Calculated properties

We ran r2SCAN meta-GGA on monoclinic PdPtSi₂ [P2₁/m, No. 11] and found that its stiffness coefficient c11 is 276 GPa, its stiffness coefficient c12 is 127 GPa, its stiffness coefficient c13 is 115 GPa, its stiffness coefficient c22 is 232 GPa, its stiffness coefficient c23 is 152 GPa and its stiffness coefficient c33 is 278 GPa.

We ran r2SCAN meta-GGA on orthorhombic YAgSi₂ [Cmcm, No. 63] and found that its stiffness coefficient c44 is 57.5 GPa, its stiffness coefficient c55 is 49.4 GPa and its stiffness coefficient c66 is 70.4 GPa.

We ran r2SCAN meta-GGA on Sc6C2Se3S [C2/m] and found that its stiffness coefficient c11 is 219 GPa, its stiffness coefficient c12 is 53.2 GPa, its stiffness coefficient c13 is 60.9 GPa, its stiffness coefficient c22 is 220 GPa, its stiffness coefficient c23 is 60.4 GPa and its stiffness coefficient c33 is 209 GPa.

When rhombohedral ZnPtF₆ [R3̄, No. 148] is calculated with r2SCAN meta-GGA, the stiffness coefficient c11 is 66.7 GPa, the stiffness coefficient c12 is 10.6 GPa, the stiffness coefficient c13 is 39.4 GPa, the stiffness coefficient c33 is 93.1 GPa, the stiffness coefficient c44 is 44.0 GPa and the stiffness coefficient c14 is -19.0 GPa.

We ran r2SCAN+rVV10 on monoclinic LaThN₂I [P2₁/m, No. 11] and found that its stiffness coefficient c46 is -17.3 GPa.

When monoclinic GaZr₅S₈ [C2/m, No. 12] is calculated with r2SCAN meta-GGA, the stiffness coefficient c46 is 5.7 GPa.

We ran r2SCAN meta-GGA on tetragonal Mn₂CoIr [I4̄m2, No. 119] and found that its stiffness coefficient c11 is 228 GPa, its stiffness coefficient c12 is 99.7 GPa, its stiffness coefficient c13 is 135 GPa, its stiffness coefficient c33 is 227 GPa, its stiffness coefficient c44 is 141 GPa and its stiffness coefficient c66 is 132 GPa.

We ran r2SCAN+rVV10 on monoclinic Ag₂GeTe₃ [Cc, No. 9] and found that its stiffness coefficient c11 is 53.4 GPa, its stiffness coefficient c12 is 26.1 GPa, its stiffness coefficient c13 is 22.8 GPa, its stiffness coefficient c22 is 71.1 GPa, its stiffness coefficient c23 is 27.9 GPa and its stiffness coefficient c33 is 62.2 GPa.

We ran r2SCAN meta-GGA on monoclinic Nb₂RhSi₂ [C2/m, No. 12] and found that its stiffness coefficient c44 is 141 GPa, its stiffness coefficient c55 is 105 GPa, its stiffness coefficient c66 is 117 GPa, its stiffness coefficient c15 is 20.8 GPa, its stiffness coefficient c25 is -3.1 GPa and its stiffness coefficient c35 is 3.5 GPa.

When orthorhombic Pd₃Au₂Sb [Cmmm, No. 65] is calculated with r2SCAN meta-GGA, the stiffness coefficient c44 is 51.2 GPa, the stiffness coefficient c55 is 44.8 GPa and the stiffness coefficient c66 is 15.9 GPa.

We ran r2SCAN meta-GGA on tetragonal CaIrGa₃ [I4mm, No. 107] and found that its stiffness coefficient c11 is 111 GPa, its stiffness coefficient c12 is 45.1 GPa, its stiffness coefficient c13 is 76.8 GPa, its stiffness coefficient c33 is 145 GPa, its stiffness coefficient c44 is 27.9 GPa and its stiffness coefficient c66 is 22.3 GPa.

We ran r2SCAN meta-GGA on rhombohedral Sc₄Ru₂CuSn [R3̄m, No. 166] and found that its stiffness coefficient c11 is 183 GPa, its stiffness coefficient c12 is 96.5 GPa, its stiffness coefficient c13 is 84.2 GPa, its stiffness coefficient c33 is 186 GPa, its stiffness coefficient c44 is 32.7 GPa and its stiffness coefficient c14 is -13.0 GPa.

When C10H9NO5S [P-1] is calculated with r2SCAN+rVV10, the stiffness coefficient c45 is -1.4 GPa, the stiffness coefficient c46 is -2.1 GPa and the stiffness coefficient c56 is -1.3 GPa.

We ran r2SCAN+U on rutile-type vanadium difluoride and found that its stiffness coefficient c11 is 116 GPa, its stiffness coefficient c12 is 103 GPa, its stiffness coefficient c13 is 89.2 GPa, its stiffness coefficient c33 is 170 GPa, its stiffness coefficient c44 is 29.4 GPa and its stiffness coefficient c66 is 98.5 GPa.

We ran r2SCAN meta-GGA on hexagonal barium platinate [P6₃mc, No. 186] and found that its stiffness coefficient c11 is 115 GPa, its stiffness coefficient c12 is 41.2 GPa, its stiffness coefficient c13 is 28.7 GPa, its stiffness coefficient c33 is 237 GPa and its stiffness coefficient c44 is 10.4 GPa.

When BaSc2O4 [Cmcm] is calculated with r2SCAN meta-GGA, the stiffness coefficient c11 is 284 GPa, the stiffness coefficient c12 is 68.8 GPa, the stiffness coefficient c13 is 73.0 GPa, the stiffness coefficient c22 is 227 GPa, the stiffness coefficient c23 is 126 GPa and the stiffness coefficient c33 is 254 GPa.

We ran r2SCAN meta-GGA on YTi2Si2 [I4/mmm] and found that its stiffness coefficient c11 is 164 GPa, its stiffness coefficient c12 is 83.7 GPa, its stiffness coefficient c13 is 66.5 GPa, its stiffness coefficient c33 is 257 GPa, its stiffness coefficient c44 is 80.3 GPa and its stiffness coefficient c66 is 79.9 GPa.

We ran r2SCAN meta-GGA on orthorhombic Li₂B₃O₄F₃ [P2₁2₁2₁, No. 19] and found that its stiffness coefficient c44 is 33.1 GPa, its stiffness coefficient c55 is 15.1 GPa and its stiffness coefficient c66 is 9.3 GPa.

When monoclinic Ca₂WO₅ [C2, No. 5] is calculated with r2SCAN meta-GGA, the stiffness coefficient c44 is 14.8 GPa, the stiffness coefficient c55 is 52.5 GPa, the stiffness coefficient c66 is 39.4 GPa, the stiffness coefficient c15 is -20.6 GPa, the stiffness coefficient c25 is 9.6 GPa and the stiffness coefficient c35 is -14.2 GPa.

When Zn2Cr2O7 [C2/c] is calculated with r2SCAN+U, the stiffness coefficient c44 is 45.9 GPa, the stiffness coefficient c55 is 37.0 GPa, the stiffness coefficient c66 is 26.7 GPa, the stiffness coefficient c15 is 11.3 GPa, the stiffness coefficient c25 is 11.0 GPa and the stiffness coefficient c35 is 21.0 GPa.

We ran r2SCAN meta-GGA on tetragonal Sr₃Au₂In [P4/mmm, No. 123] and found that its stiffness coefficient c11 is 64.3 GPa, its stiffness coefficient c12 is 24.9 GPa, its stiffness coefficient c13 is 27.9 GPa, its stiffness coefficient c33 is 60.5 GPa, its stiffness coefficient c44 is 21.0 GPa and its stiffness coefficient c66 is 22.2 GPa.

We ran r2SCAN meta-GGA on HfZr4O [C2/c] and found that its stiffness coefficient c11 is 218 GPa, its stiffness coefficient c12 is 82.5 GPa, its stiffness coefficient c13 is 74.2 GPa, its stiffness coefficient c22 is 197 GPa, its stiffness coefficient c23 is 96.3 GPa and its stiffness coefficient c33 is 198 GPa.

When Mn3FeGe2 [Ibam] is calculated with r2SCAN meta-GGA, the stiffness coefficient c44 is 34.1 GPa, the stiffness coefficient c55 is 4.4 GPa and the stiffness coefficient c66 is 29.5 GPa.

When α-dysprosium sesquisulfide is calculated with r2SCAN meta-GGA, the stiffness coefficient c11 is 162 GPa, the stiffness coefficient c12 is 51.3 GPa, the stiffness coefficient c13 is 67.3 GPa, the stiffness coefficient c22 is 169 GPa, the stiffness coefficient c23 is 53.1 GPa and the stiffness coefficient c33 is 113 GPa.

We ran r2SCAN meta-GGA on NbVPd [P-1] and found that its stiffness coefficient c45 is 23.8 GPa, its stiffness coefficient c46 is 0.5 GPa and its stiffness coefficient c56 is -2.3 GPa.

We ran r2SCAN meta-GGA on tetragonal NbNi₈RhAl₂ [P4/mmm, No. 123] and found that its stiffness coefficient c11 is 319 GPa, its stiffness coefficient c12 is 160 GPa, its stiffness coefficient c13 is 176 GPa, its stiffness coefficient c33 is 269 GPa, its stiffness coefficient c44 is 149 GPa and its stiffness coefficient c66 is 127 GPa.

When trigonal Ba₃P₆O₆N₈ [P3̄, No. 147] is calculated with r2SCAN meta-GGA, the stiffness coefficient c15 is -10.4 GPa.

We ran r2SCAN meta-GGA on orthorhombic Dy₅Ni₂In₄ [Pbam, No. 55] and found that its stiffness coefficient c11 is 114 GPa, its stiffness coefficient c12 is 46.0 GPa, its stiffness coefficient c13 is 59.0 GPa, its stiffness coefficient c22 is 134 GPa, its stiffness coefficient c23 is 51.6 GPa and its stiffness coefficient c33 is 98.3 GPa.

We ran r2SCAN meta-GGA on orthorhombic Ba₄Pt₃Au [Pmm2, No. 25] and found that its stiffness coefficient c11 is 65.4 GPa, its stiffness coefficient c12 is 37.5 GPa, its stiffness coefficient c13 is 30.3 GPa, its stiffness coefficient c22 is 62.6 GPa, its stiffness coefficient c23 is 33.9 GPa and its stiffness coefficient c33 is 64.2 GPa.

We ran r2SCAN+rVV10 on triclinic C₇H₇NO₃S [P1̄, No. 2] and found that its stiffness coefficient c11 is 27.4 GPa, its stiffness coefficient c12 is 11.0 GPa, its stiffness coefficient c13 is 15.4 GPa, its stiffness coefficient c22 is 22.1 GPa, its stiffness coefficient c23 is 7.8 GPa and its stiffness coefficient c33 is 33.0 GPa.

When Sr2Au3Zn2 [Cmcm] is calculated with r2SCAN meta-GGA, the stiffness coefficient c11 is 89.3 GPa, the stiffness coefficient c12 is 39.9 GPa, the stiffness coefficient c13 is 61.2 GPa, the stiffness coefficient c22 is 105 GPa, the stiffness coefficient c23 is 41.4 GPa and the stiffness coefficient c33 is 85.7 GPa.

When La4RhPd3 [Pmm2] is calculated with r2SCAN meta-GGA, the stiffness coefficient c44 is 31.9 GPa, the stiffness coefficient c55 is 16.0 GPa and the stiffness coefficient c66 is 22.0 GPa.